Simulation summary

hafnium titanium silicide HfTi3Si8 (#21) by GGA-PBEsol → cell volume 344.8 Å³, number of formula units Z 2
intermetallic CoZnSn8 (#21) by PET-OMat-S (machine-learned potential) → cell volume (Z = 2) 487.7 Å³
thallium lead bromide TlPbBr3 (#221) by r²SCAN → cell volume 202.6 Å³, number of atoms in the cell 5
SnSiO4 (#4) by r²SCAN → cell volume 213.6 Å³, number of formula units Z 2
4H-Ag (P63/mmc) by GFN1-xTB (tight binding) → cell volume (4 atoms) 75.71 Å³
Ca2CdN2 (I4/mmm) by PET-OMAD-S (machine-learned potential) → cell volume 167.6 Å³, number of formula units Z 2
HfTaCo2SnBi (#115) by r²SCAN → cell volume (Z = 1) 109.9 Å³
lead zirconium niobium oxide Pb3ZrNb2O9 (#8) by GGA-PBEsol → cell volume (30 atoms) 407.9 Å³
intermetallic Ir5Pd (#123) by r²SCAN → cell volume (6 atoms) 86.40 Å³
indium mononitride (InN) (#187) by r²SCAN → cell volume 26.25 Å³, number of atoms in the cell 2
B4N3Sb (#38) by GFN1-xTB (tight binding) → cell volume (16 atoms) 168.0 Å³, volume per atom 10.50 Å³
intermetallic Y11Sn10 (#139) by r²SCAN → cell volume 2318 Å³, number of atoms in the cell 84, volume per atom 27.59 Å³
Cu2CoSiSe2Te2 (#5) by r²SCAN (remark: not the ground state) → cell volume 372.6 Å³, number of atoms in the cell 16
β-Sn3N4 (P63/m) by GGA-PBEsol → cell volume 232.0 Å³, number of formula units Z 2, volume per atom 16.57 Å³
strontium magnesium germanide SrMgGe4 (#191) by PET-OMat-S (machine-learned potential) → cell volume 132.5 Å³, number of formula units Z 1, volume per atom 22.08 Å³
Li2MnBr2Cl2 (#25) by GGA-PBEsol → cell volume (14 atoms) 293.8 Å³, volume per atom 20.99 Å³
cobalt ruthenium iodide CoRuI5 (#12) by r2SCAN+U+rVV10 → cell volume 896.8 Å³, number of formula units Z 4
intermetallic Mn2PtAg (#22) by GGA-PBEsol → cell volume 236.6 Å³, number of formula units Z 4
tetradymite-type Bi2Te2Se (R-3m) by r2SCAN+rVV10 → cell volume (hexagonal axes) 495.9 Å³, number of formula units Z 3
indium molybdenum oxide In2Mo5O10 (#2) by r²SCAN → cell volume 412.1 Å³, number of formula units Z 2
Al5N2PAs2 (#160) by PET-OMAD-S (machine-learned potential) → cell volume (hexagonal axes) 506.3 Å³, number of atoms in the cell 30
ordered Cd0.5Zn0.5Se (#156) by GGA-PBEsol → cell volume 101.0 Å³, number of atoms in the cell 4
intermetallic Mg2Ti3Ag (#123) by r²SCAN (remark: doubtful) → cell volume (6 atoms) 112.4 Å³
luzonite-type InGa3As4 by GFN1-xTB (tight binding) → cell volume 194.7 Å³, number of formula units Z 1